## Ba2 Mn1 O6 U1 [Fm-3m]
PET-OMat-S (machine-learned potential) results
mean atomic volume: 16 Å^3/atom

## beta-Mg2P2O7 [C2/m], Mg_i
hybrid DFT (HSE06) results
remark: further charges may be stable
(2+/0) thermodynamic transition level above the valence band edge: 4.98 eV
(2+/0) thermodynamic transition level below the conduction band edge: 2.51 eV